Computed values

Calculations on Al3Nb2TaTi3W3 (Imm2) (biaxial ε∥ = +1%, (001) plane) with DFT (r2SCAN) yield a distance from tantalum to the furthest atom in its first coordination sphere of 2.780 angstrom and an out-of-plane strain normal to (001) of -1.303 %.